r2SCAN gives monoclinic V2Ni4Pt3 (space group C2/m) a mean Bader charge on vanadium atoms of 1.30 e, a mean Bader charge on nickel atoms of -0.04 e and a mean Bader charge on platinum atoms of -0.81 e.
r2SCAN+rVV10 gives orthorhombic NaLiPu2Se4 (space group Cmcm) a mean Bader charge on sodium atoms of 0.89 e, a mean Bader charge on lithium atoms of 0.87 e, a mean Bader charge on plutonium atoms of 1.72 e and a mean Bader charge on selenium atoms of -1.30 e.
r2SCAN+rVV10 gives monoclinic Pb3GaCl7 (space group C2/m) a mean Bader charge on lead atoms of 1.34 e, a mean Bader charge on gallium atoms of 0.79 e and a mean Bader charge on chlorine atoms of -0.69 e.
r2SCAN+U+rVV10 predicts that MgV2I6 (space group C2/m) has a mean Bader charge on magnesium atoms of 1.67 e, a mean Bader charge on vanadium atoms of 1.22 e and a mean Bader charge on iodine atoms of -0.69 e.
r2SCAN predicts that monoclinic HfO(SO4) (space group C2/c) has a mean Bader charge on hafnium atoms of 2.78 e, a mean Bader charge on sulfur atoms of 4.15 e and a mean Bader charge on oxygen atoms of -1.39 e.
r2SCAN gives orthorhombic La5YCu6 (space group Immm) a mean Bader charge on lanthanum atoms of 1.19 e, a mean Bader charge on yttrium atoms of 1.54 e and a mean Bader charge on copper atoms of -1.25 e.
r2SCAN gives orthorhombic La3SiN4F (space group Pnma) a mean Bader charge on lanthanum atoms of 1.96 e, a mean Bader charge on silicon atoms of 3.10 e, a mean Bader charge on nitrogen atoms of -2.03 e and a mean Bader charge on fluorine atoms of -0.85 e.
r2SCAN gives rhombohedral LaGdS2 (space group R-3m) a mean Bader charge on lanthanum atoms of 1.51 e, a mean Bader charge on gadolinium atoms of 1.67 e and a mean Bader charge on sulfur atoms of -1.59 e.
r2SCAN predicts that La2CuScSe5 (space group Cmc21) has a mean Bader charge on lanthanum atoms of 1.84 e, a mean Bader charge on copper atoms of 0.35 e, a mean Bader charge on scandium atoms of 1.77 e and a mean Bader charge on selenium atoms of -1.16 e.
r2SCAN predicts that tetragonal Y5Ir2Sb (space group I4/mcm) has a mean Bader charge on yttrium atoms of 1.46 e, a mean Bader charge on iridium atoms of -2.61 e and a mean Bader charge on antimony atoms of -2.11 e.
r2SCAN predicts that tetragonal MgZrWO6 (space group P4_2nm) has a mean Bader charge on magnesium atoms of 1.77 e, a mean Bader charge on zirconium atoms of 2.71 e, a mean Bader charge on tungsten atoms of 3.20 e and a mean Bader charge on oxygen atoms of -1.28 e.
r2SCAN+rVV10 gives monoclinic C4H10SeSn (space group P2_1/c) a mean Bader charge on tin atoms of 1.61 e, a mean Bader charge on carbon atoms of -0.52 e, a mean Bader charge on hydrogen atoms of 0.03 e and a mean Bader charge on selenium atoms of 0.14 e.
r2SCAN predicts that cubic RhPdSi (space group F-43m) has a mean Bader charge on rhodium atoms of -0.56 e, a mean Bader charge on palladium atoms of -0.47 e and a mean Bader charge on silicon atoms of 1.04 e.
r2SCAN predicts that tetragonal ScIr2Al (space group P4/mmm) has a mean Bader charge on scandium atoms of 1.62 e, a mean Bader charge on iridium atoms of -1.90 e and a mean Bader charge on aluminum atoms of 2.19 e.
r2SCAN+rVV10 predicts that KSn3Br7 (space group C2/m) has a mean Bader charge on potassium atoms of 0.88 e, a mean Bader charge on tin atoms of 1.20 e and a mean Bader charge on bromine atoms of -0.64 e.
r2SCAN predicts that SrPtZn2 (space group Cmcm) has a mean Bader charge on strontium atoms of 1.37 e, a mean Bader charge on platinum atoms of -1.42 e and a mean Bader charge on zinc atoms of 0.02 e.